Computed values

Compound, Symmetry, Functional, Result
tetragonal Cu3Ga3SiSe8, P-4, r²SCAN, volume of the conventional unit cell 336.6 Å³; number of atoms in the cell 15
trigonal SrCaAu2Al2, P-3m1, LDA, cell volume V (6 atoms) 132.6 Å³; volume per atom 22.10 Å³